Simulation summary

We ran DFT (r2SCAN) on the HfMoN2 (110) surface (Pnma, orthorhombic) and found that its work function is 3.64 eV.
We ran HSE03 on a (100)-oriented slab of NbPt3 (~9 Å thick) and found that its work function is 5.02 eV.
When the (10-10) surface of SrPd2Zn3 (P6/mmm) is calculated with DFT (r2SCAN), the work function is 2.52 eV.
We ran DFT (r2SCAN) on the (103) surface of Ti4Fe2Pd3Sn4 (P42/nmc) and found that its work function is 4.06 eV.
We ran optB88-vdW on the Ni3Cu2 (10-11) surface (R-3m, rhombohedral) (t_film = 8.5 Å) and found that its work function is 4.74 eV.
We ran r²SCAN+rVV10 on the Sr3Ag4Sb4 (100) surface (Immm, orthorhombic) (outermost layer Sr3Ag4Sb4, subsurface Sr3Ag4Sb4) and found that its work function is 3.79 eV.
When the MnNb3Se6 (10-10) surface (P6322, hexagonal) (outermost layer Nb2Se4, subsurface MnNb2Se4) is calculated with DFT (r2SCAN), the work function is 4.56 eV.
We ran DFT (r2SCAN) on the Pd5AuIn3 (10-10) surface (P63/mcm, hexagonal) and found that its work function is 4.56 eV.